DFT results

| Compound | Space group | Functional | Remark | Mixing enthalpy with respect to P212121 Ag2GeO3 and P212121 Li2GeO3 [meV atom⁻¹] |
|---|---|---|---|---|
| LiAgGeO3 | P212121 | SevenNet-0 (machine-learned potential) | doubtful: the cell and its end members may not have kept one structure | -6.508 |